First-principles data

At the GGA-PBEsol level, Li2CaTa2O7 (I4/mmm) shows a volume of the unit cell of 279.8 Å³ and a number of formula units Z of 2.
According to GGA-PBEsol, triclinic FeVAs2O8F2 (P-1, triclinic) has a volume of the conventional unit cell of 176.0 Å³ and a number of atoms in the cell of 14.
At the r²SCAN level, tetragonal RhPtBe2 (P4/mmm, tetragonal) shows a conventional cell volume (4 atoms) of 43.48 Å³ and a volume per atom of 10.87 Å³.
According to LDA, tetragonal Ca2TiPtO6 (I4/m, tetragonal) has a cell volume V (Z = 2) of 219.4 Å³.
According to AM05, cubic Ba2CdSeO6 (Fm-3m, cubic) has a unit cell volume (40 atoms) of 553.1 Å³.
According to PET-OMat-S+D3(BJ) (machine-learned potential), trigonal zirconium disulfide (ZrS2) (P-3m1, trigonal) has a cell volume V (3 atoms) of 65.47 Å³.
According to r2SCAN+rVV10, SrCaFe4Ge4 (Cmmm) has a cell volume V of 360.3 Å³ and a number of atoms in the cell of 20.
At the r²SCAN level, orthorhombic La8IrRuZn6 (Cmmm, orthorhombic) shows a conventional cell volume of 810.1 Å³ and a number of atoms in the cell of 32.
At the PET-OMAD-S+D3(BJ) (machine-learned potential) level, rhombohedral calcium titanate (CaTiO3) (R-3, rhombohedral) shows a volume of the unit cell (hexagonal axes, 30 atoms) of 349.3 Å³.
At the PET-OMat-S+D3(BJ) (machine-learned potential) level, cubic TiAuTl (F-43m, cubic) shows a unit cell volume of 253.6 Å³ and a number of formula units Z of 4.
According to r²SCAN, tetragonal VFe6Ge (P4/mmm, tetragonal) has a unit cell volume (Z = 1) of 96.08 Å³.
At the GGA-PBEsol level, cubic perovskite lead hafnate shows a cell volume of 70.17 Å³, a number of atoms in the cell of 5 and a volume per atom of 14.03 Å³.
According to r²SCAN, orthorhombic LiLuO2 (Pnma, orthorhombic) has a cell volume V (16 atoms) of 188.6 Å³.
According to TPSS, CuBiF4 (R-3m) has a volume of the conventional unit cell (hexagonal axes) of 257.3 Å³ and a number of formula units Z of 3.
According to r2SCAN+rVV10, trigonal Hf2CCl2 (P-3m1, trigonal) has a unit-cell volume (5 atoms) of 88.50 Å³.
At the MACE-MPA-0+D3(BJ) (machine-learned potential) level, cubic germane (GeH4) (I-43m, cubic) shows a conventional cell volume of 153.2 Å³ and a number of formula units Z of 2.
At the r²SCAN level, tetragonal AgAu2AsTe4 (I-42m, tetragonal) shows a volume of the unit cell (16 atoms) of 495.0 Å³.
According to MACE-MPA-0 (machine-learned potential), rhombohedral Bi2RuAlO6 (R-3, rhombohedral) has a conventional cell volume (hexagonal axes, 30 atoms) of 361.9 Å³.
At the GGA-PBEsol level, wurtzite ZnO (P63mc) shows a cell volume (4 atoms) of 47.17 Å³ and a volume per atom of 11.79 Å³.
According to GGA-PBEsol, rhombohedral InScAl3N5 (R3m, rhombohedral) has a conventional cell volume (hexagonal axes) of 365.1 Å³ and a number of atoms in the cell of 30.
According to mBEEF, tetragonal Li2PbGeSe4 (I-42m, tetragonal) (remark: doubtful: it relaxed to a cell whose proportions differ from the given one's by over 8%) has a volume of the unit cell (16 atoms) of 389.0 Å³ and a volume per atom of 24.31 Å³.
According to SevenNet-l3i5 (machine-learned potential), monoclinic InSbSeTe2 (C2, monoclinic) has a unit cell volume (Z = 4) of 694.0 Å³.
According to GGA-PBE, cubic Zr3GaH (Pm-3m, cubic) has a volume of the unit cell of 84.40 Å³, a number of formula units Z of 1 and a volume per atom of 16.88 Å³.
According to r²SCAN, cubic platinum (Pt) (Fm-3m, cubic) has a unit cell volume (4 atoms) of 61.20 Å³ and a volume per atom of 15.30 Å³.
According to r²SCAN, UNiAl (P-62m) has a unit cell volume (9 atoms) of 158.0 Å³.
According to GGA-PBE, PbCl2-type stannous chloride has a volume of the unit cell of 370.2 Å³ and a number of atoms in the cell of 12.
At the LDA level, tetragonal La2AgInSb4 (P-4m2, tetragonal) shows a unit-cell volume (8 atoms) of 210.4 Å³.
At the TPSS level, In2NAs (P-4m2) shows a conventional cell volume (4 atoms) of 87.17 Å³ and a volume per atom of 21.79 Å³.
According to PBE+D3(BJ), trigonal TaMoS2Se2 (P3m1, trigonal) has a conventional cell volume (Z = 1) of 115.8 Å³.
At the r²SCAN level, orthorhombic LaCoSn4 (Cmcm, orthorhombic) shows a conventional cell volume of 567.3 Å³ and a number of formula units Z of 4.
At the PET-MAD-S 1.6 (machine-learned potential) level, orthorhombic TiSi3O8 (Cmmm, orthorhombic) shows a volume of the unit cell of 202.0 Å³, a number of formula units Z of 2 and a volume per atom of 8.418 Å³.
At the GGA-PBEsol level, tetragonal BaZr3O6 (P4/mmm, tetragonal) shows a cell volume V of 138.9 Å³ and a number of formula units Z of 1.